Within HSE06, orthorhombic HfTaNbAl9 (Fmm2, no. 42) is found to have a conventional cell volume of 775.8 Å³, a number of atoms in the cell of 48 and a volume per atom of 16.16 Å³.
Within r2SCAN+rVV10, Cs2Ba2SrO4 (P-3m1) is found to have a volume of the conventional unit cell (9 atoms) of 209.3 Å³.
Within GGA-PBEsol, hexagonal MgIn2N (P63/mmc, no. 194) is found to have a unit cell volume (Z = 2) of 144.8 Å³.
monoclinic Ba2Sn3S8 (C2/m, no. 12) was studied in r²SCAN, where its cell volume (26 atoms) equals 723.6 Å³ and its volume per atom equals 27.83 Å³.
Within r2SCAN+D4, AlSe6Br3 (P-1) is found to have a unit-cell volume (20 atoms) of 658.4 Å³ and a volume per atom of 32.92 Å³.
orthorhombic KBa3Bi4O12 (Pmm2, no. 25) was studied in r²SCAN, where its conventional cell volume (Z = 1) equals 322.0 Å³ and its volume per atom equals 16.10 Å³.
trigonal TaV3Ge2C2 (P3m1, no. 156) was studied in HISS, where its cell volume (Z = 1) equals 95.76 Å³ and its volume per atom equals 11.97 Å³.
Within rev-vdW-DF2, monoclinic GeBi2Te4 (Cm, no. 8) is found to have a volume of the unit cell of 465.2 Å³, a number of formula units Z of 2 and a volume per atom of 33.23 Å³.
tetragonal NaBa4Be2Zr2B6O18Cl3 (P42nm, no. 102) was studied in GGA-PBEsol, where its unit-cell volume equals 1047 Å³, its number of atoms in the cell equals 72 and its volume per atom equals 14.54 Å³.
Within optB86b-vdW, tetragonal strontium hydride chloride (P4/nmm, no. 129) is found to have a unit-cell volume of 115.0 Å³ and a number of atoms in the cell of 6.
Within r2SCAN+rVV10, orthorhombic MgSn2S3 (Immm, no. 71) is found to have a volume of the unit cell (12 atoms) of 266.2 Å³.
orthorhombic MoAg (Cmmm, no. 65) was studied in r²SCAN, where its unit-cell volume (4 atoms) equals 64.65 Å³ and its volume per atom equals 16.16 Å³.